CsSnS3 in P-1, No. 2; DFT-PBEsol; volume of the unit cell (Z = 2): 311.2 Å³
InGaN2 in I-42d; hybrid DFT (HSE06); unit-cell volume: 212.2 Å³; number of formula units Z: 4
Zr2InB in P63/mmc, No. 194; DFT (r2SCAN); unit cell volume (8 atoms): 158.6 Å³
CdSn2ZnO4 in Pmm2; PBE+D3(BJ); conventional cell volume: 135.9 Å³; number of formula units Z: 1; volume per atom: 16.98 Å³
CsSnO6I in P312, No. 149; mBEEF; unit cell volume (Z = 1): 167.6 Å³
PdMg in R-3m, No. 166; OFR2; cell volume (hexagonal axes): 92.44 Å³; number of atoms in the cell: 6
bcc strontium; r2SCAN+rVV10; volume of the unit cell: 108.7 Å³; number of atoms in the cell: 2; volume per atom: 54.34 Å³
GaTa4Te4Se4 in F-43m, No. 216; DFT-PBE; unit-cell volume: 1337 Å³; number of formula units Z: 4
LaZrGe in P4/nmm, No. 129; r2SCAN+SOC; volume of the conventional unit cell: 154.6 Å³; number of formula units Z: 2; volume per atom: 25.77 Å³
Sc3AlSi2 in Cmcm, No. 63; DFT (r2SCAN); cell volume V (24 atoms): 457.2 Å³; volume per atom: 19.05 Å³
GaCl3 in C2/m; r2SCAN+D4; volume of the conventional unit cell: 465.4 Å³; number of atoms in the cell: 16
Sc4RuAu2Ga in R-3m, No. 166; DFT-PBEsol; conventional cell volume (hexagonal axes): 432.4 Å³; number of atoms in the cell: 24
CuZn5Te6 in P3m1, No. 156; DFT-PBE; unit cell volume: 346.4 Å³; number of atoms in the cell: 12; volume per atom: 28.87 Å³
ZrSnPtSe6 in Cm, No. 8; rVV10; volume of the unit cell (Z = 2): 449.5 Å³; volume per atom: 24.97 Å³
ZnIn4Sb5 in I-4, No. 82; r2SCAN+rVV10; cell volume V: 660.4 Å³; number of atoms in the cell: 20; volume per atom: 33.02 Å³
Ti2OsAl in Fm-3m, No. 225; DFT (r2SCAN); volume of the unit cell (Z = 4): 242.1 Å³
Ho2Mo2C3 in C2/m; DFT (r2SCAN); cell volume V (Z = 2): 204.3 Å³
LiAlSiS4 in Pc, No. 7; r2SCAN+rVV10; unit cell volume: 290.9 Å³; number of atoms in the cell: 14; volume per atom: 20.78 Å³
RaAu in Pm-3m, No. 221; DFT (r2SCAN); unit-cell volume: 69.00 Å³; number of formula units Z: 1
Mg4Au4GaHg3 in P-43m, No. 215; MACE-MPA-0 (machine-learned potential); unit cell volume (Z = 1): 273.5 Å³
KCd2 in Imma, No. 74; DFT (r2SCAN); volume of the unit cell (Z = 4): 373.9 Å³
FeAsS in P21/c; DFT-PBEsol; unit cell volume (Z = 4): 166.6 Å³
Sc3NiRu2 in Cmmm; DFT (r2SCAN); unit-cell volume (12 atoms): 192.5 Å³; volume per atom: 16.04 Å³
BaAuSn in Imm2, No. 44; DFT (r2SCAN); conventional cell volume (Z = 4): 352.6 Å³
rutile titania in P42/mnm, No. 136; DFT-PBE; unit cell volume (Z = 2): 63.90 Å³
AgSnBi in F-43m; DFT-PBEsol; volume of the conventional unit cell (Z = 4): 319.7 Å³
SbAlPAs in I41md, No. 109; DFT-PBEsol; conventional cell volume: 319.9 Å³; number of atoms in the cell: 16
TlRbSn2I6 in P4/mmm, No. 123; DFT-PBEsol; unit cell volume (10 atoms): 456.7 Å³
TiIr in Cmcm, No. 63; DFT (r2SCAN); volume of the unit cell: 237.7 Å³; number of atoms in the cell: 16; volume per atom: 14.86 Å³
MnFeN2 in F-43m, No. 216; DFT (r2SCAN); cell volume (64 atoms): 690.6 Å³; volume per atom: 10.79 Å³
Ba3SnTa2O9 in P-3m1; DFT (LDA); unit cell volume (15 atoms): 222.8 Å³; volume per atom: 14.85 Å³
Ti2ZnN in R-3m, No. 166; DFT (r2SCAN); volume of the unit cell (hexagonal axes, 12 atoms): 155.0 Å³; volume per atom: 12.92 Å³